DFT results

Compound & Symmetry & System & Theory & Calculated band gap [eV] & measured \\
\hline
Nb$_{3}$Au$_{2}$ & I4/mmm & - & DFT-PBEsol & 0.00 & - \\
Cs$_{2}$Cu$_{3}$FeF$_{12}$ & C2/m & - & DFT-HSE06 & 0.00 & - \\
Au$_{5}$AgZn$_{4}$ & P4/mmm & - & N12 & 0.00 & - \\
AuGe & P6$_{3}$/mmc & - & DFT-r2SCAN & 0.00 & - \\
NbIr$_{5}$ & Cmmm & - & DFT-HSE06 & 0.00 & - \\
CsRbTlBr$_{3}$ & P2$_{1}$/m & - & DFT-HSE06 & 4.08 & - \\
delafossite AgInO$_{2}$ & - & on the r2SCAN structure & HISS & 2.43 & band gap = 2.0 eV \\
C$_{10}$H$_{14}$O$_{3}$ & P2$_{1}$ & - & r²SCAN+rVV10 & 3.71 & - \\